First-principles data

compound; space group; functional; result
LaCu₂Ga₅; Immm, #71; DFT-r2SCAN; "hull distance 49 meV atom⁻¹; cohesive energy 3.62 eV per atom; density of states at the Fermi level 0.26 per eV per atom; unenhanced Sommerfeld coefficient γ 4.88 mJ/(mol K²); mass density 7.30 g/cm^3"
Sc₁₀Ge₄N₃; I4/mmm, #139; DFT-r2SCAN; "hull distance 90 meV atom⁻¹; cohesive energy 5.39 eV per atom; density of states at the Fermi level 0.61 per eV per atom; unenhanced Sommerfeld coefficient γ 24.3 mJ/(mol K²); mass density 4.44 g/cm^3"
NaCd₆F₁₂; R3̄, #148; DFT-r2SCAN; "hull distance 52 meV atom⁻¹; cohesive energy 3.38 eV per atom; density of states at the Fermi level 0.07 per eV per atom; unenhanced Sommerfeld coefficient γ 3.2 mJ/(mol K²); mass density 5.63 g/cm^3"
Fe₂PS₃; Pm, #6; DFT-r2SCAN; "hull distance 26 meV atom⁻¹; cohesive energy 4.08 eV per atom; density of states at the Fermi level 0.10 per eV per atom; unenhanced Sommerfeld coefficient γ 1.38 mJ/(mol K²); mass density 4.87 g/cm^3"
Sr₃RhCu; P2₁/m, #11; DFT-r2SCAN; "hull distance 66 meV atom⁻¹; cohesive energy 3.07 eV per atom; density of states at the Fermi level 0.38 per eV per atom; unenhanced Sommerfeld coefficient γ 4.50 mJ/(mol K²); mass density 4.48 g/cm^3"
AcCCl; C2/m, #12; r2SCAN+rVV10; "hull distance 20 meV atom⁻¹; cohesive energy 5.77 eV per atom; density of states at the Fermi level 0.36 per eV per atom; unenhanced Sommerfeld coefficient γ 2.55 mJ/(mol K²); mass density 6.12 g/cm^3; ΔEf with SOC -1.474 eV per atom"
VMoCrMn; F4̄3m, #216; DFT-r2SCAN; "hull distance 148 meV atom⁻¹; cohesive energy 4.22 eV per atom; density of states at the Fermi level 0.64 per eV per atom; unenhanced Sommerfeld coefficient γ 6.08 mJ/(mol K²); mass density 8.02 g/cm^3"
ZrInAl2; I-4m2; DFT-r2SCAN; "hull distance 61 meV atom⁻¹; cohesive energy 4.22 eV per atom; density of states at the Fermi level 0.30 per eV per atom; unenhanced Sommerfeld coefficient γ 2.84 mJ/(mol K²); mass density 5.69 g/cm^3"
CeCu₆O₈Cl; Fm3̄m, #225; DFT-r2SCAN; "hull distance 0.0 meV atom⁻¹; cohesive energy 4.53 eV per atom; density of states at the Fermi level 0.09 per eV per atom; unenhanced Sommerfeld coefficient γ 3.4 mJ/(mol K²); mass density 5.72 g/cm^3"
Ti3V; Fm-3m; DFT-r2SCAN; "hull distance 0.0 meV atom⁻¹; cohesive energy 4.69 eV per atom; density of states at the Fermi level 0.90 per eV per atom; unenhanced Sommerfeld coefficient γ 8.48 mJ/(mol K²); mass density 4.79 g/cm^3"
Sc₂IrAgC; P4/mmm, #123; DFT-r2SCAN; "hull distance 90 meV atom⁻¹; cohesive energy 5.73 eV per atom; density of states at the Fermi level 0.20 per eV per atom; unenhanced Sommerfeld coefficient γ 2.35 mJ/(mol K²); mass density 8.16 g/cm^3; ΔEf with SOC -0.600 eV per atom"
La₇Pd₂S₂; Imm2, #44; DFT-r2SCAN; "hull distance 127 meV atom⁻¹; cohesive energy 4.87 eV per atom; density of states at the Fermi level 0.64 per eV per atom; unenhanced Sommerfeld coefficient γ 16.7 mJ/(mol K²); mass density 6.58 g/cm^3"
La₂PtCuGe₂; P6̄m2, #187; DFT-r2SCAN; "hull distance 18 meV atom⁻¹; cohesive energy 5.16 eV per atom; density of states at the Fermi level 0.47 per eV per atom; unenhanced Sommerfeld coefficient γ 6.66 mJ/(mol K²); mass density 8.31 g/cm^3; ΔEf with SOC -0.951 eV per atom"
Sc2PtZn; P4/mmm; DFT-r2SCAN; "hull distance 0.0 meV atom⁻¹; cohesive energy 4.69 eV per atom; density of states at the Fermi level 0.59 per eV per atom; unenhanced Sommerfeld coefficient γ 5.52 mJ/(mol K²); mass density 8.13 g/cm^3; ΔEf with SOC -0.883 eV per atom"
V2Rh3Ge; Cmmm; DFT-r2SCAN; "hull distance 62 meV atom⁻¹; cohesive energy 5.38 eV per atom; density of states at the Fermi level 0.45 per eV per atom; unenhanced Sommerfeld coefficient γ 6.36 mJ/(mol K²); mass density 9.78 g/cm^3"
Ti12RhGa3; P4/mmm; DFT-r2SCAN; "hull distance 65 meV atom⁻¹; cohesive energy 4.70 eV per atom; density of states at the Fermi level 0.94 per eV per atom; unenhanced Sommerfeld coefficient γ 35.5 mJ/(mol K²); mass density 5.71 g/cm^3"
Sc₈C₃OSe₃; R3̄m, #166; DFT-r2SCAN; "hull distance 50 meV atom⁻¹; cohesive energy 5.88 eV per atom; density of states at the Fermi level 0.38 per eV per atom; unenhanced Sommerfeld coefficient γ 13.7 mJ/(mol K²); mass density 4.33 g/cm^3"
Ca4Zn3Sn; R-3m; DFT-r2SCAN; "hull distance 97 meV atom⁻¹; cohesive energy 2.37 eV per atom; density of states at the Fermi level 0.61 per eV per atom; unenhanced Sommerfeld coefficient γ 11.60 mJ/(mol K²); mass density 3.88 g/cm^3; ΔEf with SOC -0.373 eV per atom"
Pd₈Au₂Te; C2/m, #12; DFT-r2SCAN; "hull distance 6 meV atom⁻¹; cohesive energy 3.96 eV per atom; density of states at the Fermi level 0.53 per eV per atom; unenhanced Sommerfeld coefficient γ 13.9 mJ/(mol K²); mass density 13.02 g/cm^3; ΔEf with SOC -0.148 eV per atom"
SrAgGa; C2/m, #12; DFT-r2SCAN; "hull distance 43 meV atom⁻¹; cohesive energy 2.90 eV per atom; density of states at the Fermi level 0.38 per eV per atom; unenhanced Sommerfeld coefficient γ 2.73 mJ/(mol K²); mass density 5.93 g/cm^3"
MgRh₅Zn₄; P4/mmm, #123; DFT-r2SCAN; "hull distance 5 meV atom⁻¹; cohesive energy 3.92 eV per atom; density of states at the Fermi level 0.49 per eV per atom; unenhanced Sommerfeld coefficient γ 11.6 mJ/(mol K²); mass density 9.79 g/cm^3"
MgIrAsO₆; P3̄1c, #163; DFT-r2SCAN; "hull distance 69 meV atom⁻¹; cohesive energy 4.69 eV per atom; density of states at the Fermi level 0.12 per eV per atom; unenhanced Sommerfeld coefficient γ 2.43 mJ/(mol K²); mass density 6.79 g/cm^3; ΔEf with SOC -1.513 eV per atom"
Ca₂Zn₄AlGe₃; P4̄m2, #115; DFT-r2SCAN; "hull distance 33 meV atom⁻¹; cohesive energy 2.92 eV per atom; density of states at the Fermi level 0.19 per eV per atom; unenhanced Sommerfeld coefficient γ 4.5 mJ/(mol K²); mass density 5.16 g/cm^3"
Ag₂AsSe₃; Imm2, #44; r2SCAN+rVV10; "hull distance 54 meV atom⁻¹; cohesive energy 2.99 eV per atom; density of states at the Fermi level 0.48 per eV per atom; unenhanced Sommerfeld coefficient γ 6.72 mJ/(mol K²); mass density 5.80 g/cm^3"
Ba₄RhI₂Cl; P2/m, #10; r2SCAN+rVV10; "hull distance 32 meV atom⁻¹; cohesive energy 3.82 eV per atom; density of states at the Fermi level 0.62 per eV per atom; unenhanced Sommerfeld coefficient γ 11.76 mJ/(mol K²); mass density 5.11 g/cm^3; ΔEf with SOC -1.441 eV per atom"
SnV₄Se₈; C2/m, #12; DFT-r2SCAN; "hull distance 26 meV atom⁻¹; cohesive energy 4.09 eV per atom; density of states at the Fermi level 0.20 per eV per atom; unenhanced Sommerfeld coefficient γ 6.0 mJ/(mol K²); mass density 5.34 g/cm^3; ΔEf with SOC -0.843 eV per atom"
FeRh₅Ga₆; Immm, #71; DFT-r2SCAN; "hull distance 43 meV atom⁻¹; cohesive energy 4.67 eV per atom; density of states at the Fermi level 0.21 per eV per atom; unenhanced Sommerfeld coefficient γ 6.1 mJ/(mol K²); mass density 10.28 g/cm^3"
Ni2Rh3Pt8; P-1; DFT-r2SCAN; "hull distance 29 meV atom⁻¹; cohesive energy 5.51 eV per atom; density of states at the Fermi level 1.22 per eV per atom; unenhanced Sommerfeld coefficient γ 37.6 mJ/(mol K²); mass density 17.62 g/cm^3; ΔEf with SOC -0.044 eV per atom"
Fr₃P (francium phosphide); P6₃/mmc, #194; r2SCAN+rVV10; "hull distance 26 meV atom⁻¹; density of states at the Fermi level 0.15 per eV per atom; unenhanced Sommerfeld coefficient γ 1.40 mJ/(mol K²); mass density 6.05 g/cm^3; ΔEf with SOC -0.263 eV per atom"
HfTe₂ (hafnium(IV) telluride); P6₃mc, #186; r2SCAN+rVV10; "hull distance 7 meV atom⁻¹; cohesive energy 4.87 eV per atom; density of states at the Fermi level 0.14 per eV per atom; unenhanced Sommerfeld coefficient γ 0.96 mJ/(mol K²); mass density 7.65 g/cm^3; ΔEf with SOC -0.972 eV per atom"
Au3In; P63/mmc; DFT-r2SCAN; "hull distance 9 meV atom⁻¹; cohesive energy 3.30 eV per atom; density of states at the Fermi level 0.33 per eV per atom; unenhanced Sommerfeld coefficient γ 3.08 mJ/(mol K²); mass density 15.87 g/cm^3; ΔEf with SOC -0.130 eV per atom"
VCoRh₂; P4/mmm, #123; DFT-r2SCAN; "hull distance 27 meV atom⁻¹; cohesive energy 5.37 eV per atom; density of states at the Fermi level 0.61 per eV per atom; unenhanced Sommerfeld coefficient γ 5.72 mJ/(mol K²); mass density 10.13 g/cm^3"